| Compound | Space group | Method | Conventional cell volume (Z = 1) [Å³] |
|---|---|---|---|
| HfW₂S₈ | #164 | rev-vdW-DF2 | 275.7 |